Calculated properties

According to r²SCAN + SOC, RhPdAgO₄ (Imma, no. 74) has a valence-band spin splitting Δ_v of 0.00 meV, a k-linear spin-splitting coefficient of the valence band of 0.00 eV Å, a conduction band spin-splitting energy of 0.00 meV and a conduction-band spin-splitting coefficient α of 0.00 eV Å.
According to r²SCAN + SOC, K₂H₂S (I4/mmm, no. 139) has a valence-band spin splitting Δ_v of 0.00 meV, a k-linear spin-splitting coefficient of the valence band of 0.00 eV Å, a conduction band spin-splitting energy of 0.00 meV and a conduction-band spin-splitting coefficient α of 0.00 eV Å.